Calculated properties

Within LDA, LuCo₄Ga in F-43m, No. 216 (remark: doubtful) is found to have a unit cell volume of 295.0 Å³ and a number of formula units Z of 4.